At the r2SCAN with HSE06 band edges level, VSn2 on c-BN(001) (remark: this method failed its lab check) shows an n-type SBH of 2.81 eV and a p-type SBH of 2.97 eV.

According to r2SCAN+rVV10 with HSE06 band edges, the Al2O3 (0001) (corundum structure)/Re (0001) interface has an n-type SBH of 5.37 eV.

According to r2SCAN with HSE06 band edges, Au3Cu on ZnO(0001) (remark: this method failed its lab check) has an n-type SBH of 0.41 eV and a p-type SBH of 2.09 eV.

According to r2SCAN with hybrid band edges, an amorphous Y0.8Ta0.2O1.03N0.44 gate dielectric on 4H-SiC (remark: a learned potential made the glass; this method failed a lab check: barrier for electrons) has an electron tunneling barrier of -0.083 eV.

At the r2SCAN+rVV10 with HSE06 band edges level, 1T-TaS2/1L MoSSe (S side down) (remark: this method failed a lab check: a barrier's change between two contacts, against spectra) shows an n-type SBH of 0.815 eV and a p-type SBH of 1.132 eV.

According to r2SCAN+rVV10 with HSE06 band edges, W (111)/1L WSSe (S side down) (remark: the sheet didn't stay whole; this method failed a lab check: a barrier's change between two contacts, against spectra) has an n-type SBH of 0.798 eV and a p-type SBH of 1.132 eV.

At the r2SCAN+rVV10 with HSE06 band edges level, the Zr-terminated CaZrO3 (010) (orthorhombic perovskite type)/W (110) interface shows an n-type SBH of 1.94 eV.

At the r2SCAN+rVV10 with HSE06 band edges level, the YOF (0001) (rhombohedral oxyfluoride type)/Ti (0001) interface shows an n-type SBH of 1.89 eV.

According to r2SCAN+rVV10 with HSE06 band edges, the MgGa2O4 (001) (spinel type)/Au (111) interface has an n-type SBH of 2.29 eV.

At the r2SCAN+rVV10 with HSE06 band edges level, Y2Si2O7 (110) [C2/m] with a Pd4Se (001) [P-421c] overlayer (remark: this method failed a lab check: a barrier's change between two metals on one substrate) shows an n-type SBH of 3.06 eV and a p-type SBH of 3.56 eV.

At the r2SCAN+rVV10 with HSE06 band edges level, Al(001) on TeO2(101) (paratellurite structure) (remark: the interface didn't stay intact) shows an n-type SBH of 2.31 eV.

According to r2SCAN with HSE06 band edges, the 6H-SiC (0001)/Eu interface (remark: this method failed its lab check) has an n-type SBH of 0.64 eV and a p-type SBH of 2.26 eV.